Calculations on electrons as charge carriers in Be3ZnRbF9 (space group P-6c2) with r2SCAN+SOC yield a Seebeck coefficient at 900 K (doping 1e+18 per cm³) of -576 μV/K, a Seebeck coefficient at 900 K (doping 1e+19 per cm³) of -379 μV/K and a Seebeck coefficient at 900 K (doping 1e+20 per cm³) of -192 μV/K.